When AgCuZnSnTe4 (I-4) is calculated with Boltzmann equation in r2SCAN+rVV10 (remark: without scattering by electrons), the κL,max/κL,min (r2SCAN+vdW, 300 K) is 1.21, the vdW-corrected r2SCAN phonon thermal conductivity κph in the direction of poorest heat conduction at 300 K is 2.99 W m-1 K-1 and the average lattice thermal conductivity at 300 K from the Boltzmann transport equation with r2SCAN is 3.41 W m-1 K-1.